First-principles data

crystal & symmetry & system & theory & remark & result \\
\hline
CuZnP & P3m1 & - & r²SCAN & - & electronic DOS at the Fermi energy 0.17 per eV per atom \\
Zn2Mo3O8 & P6_3mc & - & r²SCAN and r²SCAN+U & - & max. EO coefficient rij 3.93 pm/V; max. electro-optic FOM (n³r) 55.5 pm/V; maximum electro-optic figure of merit n³r/ε (ε along the field) 4.68 pm/V \\
Au2GaGe2 & Cmc2_1 & - & HSEsol & - & calculated E_gap 0.0 eV \\
Y6MoO12 & R-3 & molybdenum interstitial (Mo_i) & r²SCAN with HSE06 band edges & further charges may be stable & emission linewidth at 300 K for electron capture by the +6 charge state 0.65 eV \\
MgFeSi2O6 & C2/c & - & r²SCAN+U & - & max. atomic-sphere spin moment ms 3.47 μ_B \\
tetragonal AgAlS2(110)/tetragonal AgGaS2(110) interface, fit 3 & - & - & r²SCAN+rVV10 & this method missed its lab check & ΔEv (film relative to the substrate) -0.28 eV; ΔEc (film relative to the substrate) 0.67 eV \\
cubic K2O(110) covered by tetragonal AgInSe2(101) & - & - & r²SCAN+rVV10 & - & separation work 1.00 J m⁻²; shortest distance across the interface 1.86 angstrom; interfacial dipole shift 2.91 eV \\
Ca2IrGe3 & Fmmm & - & r²SCAN & - & electronic DOS at the Fermi energy 0.54 per eV per atom \\
C4H6N8O8 & P2_1 & - & r²SCAN+rVV10 & - & heat of formation -0.1 eV atom⁻¹ \\
BeAl2Te4 & Amm2 & - & r²SCAN+rVV10 & - & magnetization M 0.0 μ_B/atom \\
Ca2Zn3In & Fmmm & - & r²SCAN & - & CIELAB lightness L* 84; redness (a*) 1; b* (CIELAB color) 9; CIELAB chroma C* 9 \\
C10H11CdNO8 & P-1 & - & r²SCAN+rVV10 & - & B/G 2.78; longitudinal wave speed cL 4.18 km/s; vt 2.06 km/s; average elastic wave velocity vm 2.32 km/s; Debye temperature θD 329 K; κph,min 1.1 W/m·K \\
Cs2Pb(NO3)2Cl2 & I4_1/amd & free carriers (electrons) & r²SCAN+SOC & - & Seebeck coefficient at 600 K and a carrier concentration of 1e+18 cm⁻³ -560 μV/K; Seebeck coefficient at 600 K and a carrier concentration of 1e+19 cm⁻³ -361 μV/K; Seebeck coefficient at 600 K and a carrier concentration of 1e+20 cm⁻³ -162 μV/K; Seebeck coefficient at 600 K and a carrier concentration of 1e+21 cm⁻³ -23 μV/K \\
gadolinium pyrosilicate & P2_1/c & - & r²SCAN & - & shortest Si–O distance 1.60 angstrom; shortest Gd–O distance 2.28 angstrom \\
AlSnSbO6 & P-31c & - & r²SCAN & - & electron polaron coupling constant α 1.17; polaronic binding energy of a conduction electron 92 meV; conduction-band polaron mass 0.34 m₀; average ħω_LO 78 meV \\
interface of GaAsSb (Sb content 68.75%) with InAlAs (In content 50%), (001) orientation, at the in-plane lattice constant of InP & - & - & HSE06+SOC & - & ΔEc (second layer relative to the first layer) -0.091 eV; ΔEv (first layer relative to the second layer) 0.868 eV; calculated energy gap of the first layer 0.652 eV; calculated energy gap of the second layer 1.429 eV \\
NbO2I & Pnma & - & r²SCAN+SOC & The undoped crystal's own electrons and holes change the coefficient by 10 μV/K or more up to 10¹⁸ per cm³ at 900 K, and the second set's often at heavier doping and lower temperature too. Those values hang on the gap, and on giving electrons and holes the same relaxation time. r2SCAN usually makes a gap too narrow. HSE06 gives these bands a gap of 1.67 eV & σ/τ (undoped, 600 K) 0.00016 ×10¹⁸ per Ω m s; σ/τ (undoped, 900 K) 0.011 ×10¹⁸ per Ω m s \\
Ta5Mo & P-3m1 & - & PBEsol+DMFT & - & largest paramagnetic-state d-shell local moment at long times 0.030 μ_B; largest equal-time local magnetic moment of any d shell 1.734 μ_B; quasi-particle mass in units of the bare band mass 1.012 \\
β-Al0.5In0.25Ga1.25O3/β-Al1.5In0.25Ga0.25O3 on β-Ga2O3(−201) & - & - & a dielectric-dependent hybrid+SOC & this method failed a lab check: barrier for holes & ΔEv (first layer relative to the second layer) 0.343 eV \\
ZB gallium arsenide & - & - & G0W0@r²SCAN (with r²SCAN's spin-orbit coupling added) & - & lowest direct bandgap relative to the fundamental bandgap (one-shot GW with spin-orbit interaction) 0.00 eV \\
Mg2Co3O8 & P-1 & at 300 K & r²SCAN+U & - & κL along a 22 W/m·K; b-axis lattice thermal conductivity 22 W/m·K; κph ∥ c 16 W/m·K \\
Ta3Fe8Al & P3m1 & - & r²SCAN+SOC & - & magnetic hardness parameter 0.98; theoretical limit of the magnetic energy product (BH)_max 267 kJ/m³; total spin magnetisation (μ₀M_spin) 1.16 T \\
triiron aluminide & Fm-3m & - & r²SCAN & - & lowest q = 0 optical phonon frequency ν_opt (minus sign if imaginary) 179.5 cm^-1 \\
Sr13Al6Si8O & C2/m & - & r²SCAN & - & shear modulus 31.9 GPa; Young's modulus 77.1 GPa; transverse contraction ratio 0.21; ρ_calc 3.24 g/cm^3; bulk modulus B 44.1 GPa; elastic anisotropy index Aᵁ 0.09 \\